Calculated properties

Formula & Symmetry & Method & Wavenumber of the lowest-lying optical phonon at the Brillouin zone centre (negative if imaginary) [cm^-1] \\
\hline
NbWMo4 & Cmm2 & DFT (PBEsol) & 68.65 \\